Formula & Symmetry & Method & Nearest-neighbour bond length d(Mn–O) [Å] & Nearest-neighbour bond length d(Cu–O) [Å] & Nearest-neighbour bond length d(Eu–O) [Å] & Nearest-neighbour bond length d(Ba–O) [Å] \\
\hline
Ba$_2$Eu$_3$Cu$_2$Mn$_2$O$_{12}$ & I4/mmm & r²SCAN+U & 1.82 & 1.94 & 2.31 & 2.76 \\